First-principles data

formula; space group; case; functional; electron effective mass [m_0]
Si2P2O; Cmc21; -; GGA-PBEsol; 0.41
hexagonal lanthanum oxysulfide; -; under biaxial strain of +3% in the (0001) plane; r²SCAN; 0.99
half-Heusler TaFeSb; F-43m; -; r²SCAN; 0.35
Al2NP; Pmc21; -; GGA-PBE; 0.24